DFT results

According to r²SCAN, Rh3Sn (space group I4/mmm, tetragonal) has a conventional cell volume (Z = 4) of 241.3 Å³.
According to r²SCAN, Y2RhGeH3 (space group Amm2, orthorhombic) has a conventional cell volume (14 atoms) of 190.5 Å³ and a volume per atom of 13.61 Å³.
According to r²SCAN+rVV10, chalcopyrite silver aluminium diselenide (space group I-42d, tetragonal) has a conventional cell volume of 388.5 Å³ and a number of formula units Z of 4.
At the PBEsol level, Hf2PdPtGe2 (space group Pmc21, orthorhombic) shows a conventional cell volume of 197.7 Å³, a number of atoms in the cell of 12 and a volume per atom of 16.48 Å³.
According to r²SCAN, RbSc5S8 (space group C2/m, monoclinic) has a conventional cell volume (28 atoms) of 638.7 Å³.
At the r²SCAN level, TaRu6Ga5 (space group Cmmm, orthorhombic) shows a conventional cell volume of 332.7 Å³, a number of formula units Z of 2 and a volume per atom of 13.86 Å³.
According to optB88-vdW, zirconium silicon telluride (ZrSiTe) (space group P4/nmm, tetragonal) has a conventional cell volume of 135.7 Å³ and a number of atoms in the cell of 6.
At the revPBE level, V3PdCu3Mg (space group P4mm, tetragonal) shows a conventional cell volume of 113.7 Å³, a number of formula units Z of 1 and a volume per atom of 14.21 Å³.
At the PET-OMat-S (machine-learned potential) level, Pb3VN3 (space group Cmcm) shows a conventional cell volume of 546.0 Å³, a number of atoms in the cell of 28 and a volume per atom of 19.50 Å³.
At the HSE06 level, AgAl4 (space group R-3m, rhombohedral) shows a conventional cell volume (hexagonal axes, Z = 3) of 247.6 Å³.
According to PBE+D3(BJ), In3AlGa2S3Se3 (space group Cm, monoclinic) has a conventional cell volume of 1210 Å³, a number of atoms in the cell of 48 and a volume per atom of 25.20 Å³.
At the PBEsol level, Sr3Ta2O8 (space group R-3m, rhombohedral) shows a conventional cell volume (hexagonal axes) of 607.4 Å³ and a number of atoms in the cell of 39.
At the PBE level, CaCu3Ti4O12 (space group Im-3) shows a conventional cell volume (40 atoms) of 415.2 Å³ and a volume per atom of 10.38 Å³.
According to SevenNet-l3i5 (machine-learned potential), KNaF2 (space group R-3m, rhombohedral) has a conventional cell volume (hexagonal axes) of 194.9 Å³, a number of formula units Z of 3 and a volume per atom of 16.24 Å³.
According to r²SCAN+D3(BJ)-ATM, 2H-copper aluminum dioxide has a conventional cell volume (Z = 2) of 78.57 Å³.
At the r²SCAN level, LaAgO2 (space group R-3m, rhombohedral) shows a conventional cell volume (hexagonal axes) of 232.5 Å³ and a number of atoms in the cell of 12.